Fe5B2P (I4/mcm) | DFT (r2SCAN) | CIE 1976 lightness 76 | a* 2 | CIE b* 3 | colour coordinate C* (CIELAB) 3
Zn3CuPd4 (I4/mmm) | DFT (r2SCAN) | CIE 1976 lightness 80 | a* 3 | CIE b* 4 | colour coordinate C* (CIELAB) 5
ZrLa4P5 (I4) | r2SCAN+rVV10 | CIE 1976 lightness 67 | a* 0.00 | CIE b* 0.00 | colour coordinate C* (CIELAB) 0.00
La9Co2In3 (P-3m1) | DFT (r2SCAN) | CIE 1976 lightness 78 | a* -1 | CIE b* 4 | colour coordinate C* (CIELAB) 4
Mn3MoN (Pm-3m) | DFT (r2SCAN) | CIE 1976 lightness 80 | a* -1 | CIE b* 3 | colour coordinate C* (CIELAB) 3
L12 AgCu3 (Pm-3m) | DFT (r2SCAN) | CIE 1976 lightness 85 | a* 2 | CIE b* 9 | colour coordinate C* (CIELAB) 10
V4Nb2Si3C3 (C2/c) | DFT (r2SCAN) | CIE 1976 lightness 76 | a* -1 | CIE b* 5 | colour coordinate C* (CIELAB) 6
Sn4Rh5Ba2 (Fmmm) | DFT (r2SCAN) | CIE 1976 lightness 75 | a* 1 | CIE b* 6 | colour coordinate C* (CIELAB) 6
PtMo3Ta4 (Pmmm) | DFT (r2SCAN) | CIE 1976 lightness 83 | a* -2 | CIE b* 7 | colour coordinate C* (CIELAB) 8
Ag2Sr3 (P4/mbm) | DFT (r2SCAN) | CIE 1976 lightness 83 | a* 0.00 | CIE b* 1 | colour coordinate C* (CIELAB) 1
Zr5GeSb3 (P6_3/mcm) | DFT (r2SCAN) | CIE 1976 lightness 76 | a* 3 | CIE b* 6 | colour coordinate C* (CIELAB) 7
Ir5HfY4 (P4/mmm) | DFT (r2SCAN) | CIE 1976 lightness 76 | a* 4 | CIE b* 20 | colour coordinate C* (CIELAB) 20
Sc4Se2S (Cmmm) | DFT (r2SCAN) | CIE 1976 lightness 78 | a* 0.00 | CIE b* 14 | colour coordinate C* (CIELAB) 14
SnScCa (P4/nmm) | DFT (r2SCAN) | CIE 1976 lightness 72 | a* -2 | CIE b* 0.00 | colour coordinate C* (CIELAB) 2
Zr4SiTe2 (I4/mcm) | DFT (r2SCAN) | CIE 1976 lightness 74 | a* 1 | CIE b* 7 | colour coordinate C* (CIELAB) 7
Zr3Cu4P2 (P-62m) | DFT (r2SCAN) | CIE 1976 lightness 76 | a* 0.00 | CIE b* 0.00 | colour coordinate C* (CIELAB) 0.00